hexagonal Mn5Ge3 [P63/mcm], (10-12) surface / PBEsol / work function Φ 4.57 eV
Fe5Ge2(111) surface [C2/m] / r2SCAN / work function Φ 4.29 eV
skutterudite-type NiSb3(110) surface, Sb termination above 2 Sb / r2SCAN / work function Φ 4.51 eV
Na14Tl(211) surface [P42/mnm] / r2SCAN / work function Φ 2.52 eV
ordered TiGe0.125Si0.875(01-1) surface [P-1], TiGe termination above TiSi / r2SCAN / work function Φ 3.86 eV
MnGe [P63/mmc], (20-23) surface / r2SCAN / work function Φ 4.51 eV
Fe17Mn12(010) surface [Fmm2] / r2SCAN / work function Φ 4.17 eV
ε-Hf3N2(01-18) surface / r2SCAN / work function Φ 2.75 eV